| Compound | Symmetry | Functional | Shear modulus [GPa] | Young's modulus [GPa] |
|---|---|---|---|---|
| uranium nickel germanide (UNiGe) | Pnma, orthorhombic | r²SCAN | 58 | 143 |